| compound | space group | functional | result | measured |
|---|---|---|---|---|
| KAlWO$_5$ | #15 | HSE | theoretical minimum direct energy gap 4.05 eV; theoretical E$_{gap}$ with SO coupling 3.95 eV; theoretical direct gap E$_g$,dir with spin-orbit coupling included 3.98 eV | - |
| TlThSe2Cl | P21/m | HSE | theoretical minimum direct energy gap 2.90 eV; theoretical E$_{gap}$ with SO coupling 2.63 eV; theoretical direct gap E$_g$,dir with spin-orbit coupling included 2.87 eV | - |
| Zn4Ga3Al5O16 | R32 | HSE | theoretical minimum direct energy gap 5.35 eV; theoretical E$_{gap}$ with SO coupling 5.28 eV; mass density 5.23 g/cm3; E$_{hull}$ (compound itself excluded from the hull) 5 meV per atom | - |
| AgPtF$_5$ | #15 | r²SCAN | theoretical minimum direct energy gap 0.45 eV; theoretical E$_{gap}$ with SO coupling 0.46 eV | - |
| MgIn$_2$O$_4$ | #8 | HSE | theoretical minimum direct energy gap 2.91 eV; theoretical E$_{gap}$ with SO coupling 2.91 eV | - |
| Li3Mg2TaO6 | C2/m | HSE | theoretical minimum direct energy gap 6.12 eV; theoretical E$_{gap}$ with SO coupling 5.95 eV; theoretical direct gap E$_g$,dir with spin-orbit coupling included 6.10 eV | - |
| WSi$_2$N$_4$ | #160 | HSE | theoretical minimum direct energy gap 3.36 eV; theoretical E$_{gap}$ with SO coupling 2.95 eV | - |
| U2AsON | P3m1 | HSE | theoretical minimum direct energy gap 1.34 eV | - |
| UFr$_2$Cl$_6$ | #164 | HSE | theoretical minimum direct energy gap 3.28 eV | - |
| ordered ZrRu$_2$Sn$_{0.5}$Ge$_{0.5}$ | #166 | HSE | theoretical minimum direct energy gap 0.55 eV | - |
| Rb2Al2As2O7 | P-3m1 | HSE | theoretical minimum direct energy gap 5.70 eV; theoretical E$_{gap}$ with SO coupling 5.66 eV | - |
| wurtzite AlAs | #186 | HSEsol | theoretical minimum direct energy gap 2.50 eV; theoretical E$_{gap}$ with SO coupling 2.22 eV; mass density 3.75 g/cm3; E$_{hull}$ (compound itself excluded from the hull) 5 meV per atom | AlAs (F-43m): smallest direct gap 3.0 eV (approximate); AlAs (zincblende, F-43m): band gap 2.15 eV (298 K), density 3.76 g/cm³ |
| VWSe$_2$S$_2$ | #187 | HSE | theoretical minimum direct energy gap 1.27 eV; theoretical E$_{gap}$ with SO coupling 0.71 eV | - |
| K4UO2(PO4)2 | P42/nmc | r²SCAN | theoretical minimum direct energy gap 2.43 eV | - |
| RbTl$_4$Cl$_5$ | #71 | HSE | theoretical minimum direct energy gap 3.48 eV; theoretical E$_{gap}$ with SO coupling 3.22 eV; theoretical direct gap E$_g$,dir with spin-orbit coupling included 3.24 eV | - |
| Na2CuMnF8 | Cmmm | r2SCAN+U | theoretical minimum direct energy gap 3.08 eV | - |